Ga$_{2}$SeS$_{2}$ (Imm2, #44), temp. 600 K | DFT-r2SCAN | upper cut-off frequency enclosing 50% of the integrated spectral thermal conductivity κ(ω) 52 cm^-1 | upper cut-off frequency enclosing 90% of the integrated spectral thermal conductivity κ(ω) 108 cm^-1
PdV2Se2S4 (C2/m) | r2SCAN+rVV10 | intensity reflection coefficient at 450 nm 40 % | intensity reflection coefficient at 550 nm 40 % | intensity reflection coefficient at 633 nm 42 % | intensity reflection coefficient at 650 nm 42 %